First-principles data

gamma-Ni31Si12; r2SCAN0; Ni spin moment 1.35 Bohr magnetons
tetragonal RuBa3O7 (P4/mbm), (101) surface plane, BaO termination above O; r²SCAN; γ_surf 0.58 J/m²
monoclinic Sn6Au2AgPd (P21/c); r²SCAN; shortest Pd–Sn distance 2.72 Å; shortest Au–Sn distance 2.76 Å; shortest Ag–Sn distance 2.78 Å
rhombohedral Nb3SbP6O24 (R3); r²SCAN; ΔE_f -2.48 eV atom⁻¹
hexagonal ordered Hf0.75Zr0.25N (P63/mmc); r²SCAN (remark: with spin-orbit coupling); signed distance to the hull of all other phases (positive above) 31 meV per atom
Mg5NiO6 (Amm2); r2SCAN+U; maximum local moment m_max 1.66 Bohr magnetons; μ_0M_s 0.00 T; E(lowest non-FM order) − E(FM) -49 meV per magnetic atom
TiCuGa2 (P4/mmm), (001) surface, ending in half a plane of Ga over TiCu; r²SCAN; γ_surf 2.11 J/m²
Zr4MnFe3 (P4/mmm); r²SCAN; interband part of Im ε(ω) at a photon energy of 3 eV 16; interband part of Im ε(ω) at a photon energy of 5 eV 11
Sr2Rh3IrAs4 (P-4m2); r²SCAN; G-modulus 44.2 GPa; Young's modulus 118 GPa; Poisson's ratio 0.34; density ρ 8.67 g/cc; hydrostatic bulk modulus 121 GPa; universal anisotropy index A^U 0.49
trigonal Zn5MgSe4Te2 (P31m); GGA-PBEsol; wavenumber of the lowest-lying optical phonon at the Brillouin zone centre (negative if imaginary) 46.78 cm⁻¹
orthorhombic Fe2Hf3Si3 (Cmcm); r²SCAN; bulk modulus B 159 GPa
P63/mmc SrIn2P2(10-10) on Pm-3m BaSnO3(110); r2SCAN+rVV10 with HSE06 band edges; VBO (film − the substrate) 3.17 eV; CBO (film − the substrate) 1.59 eV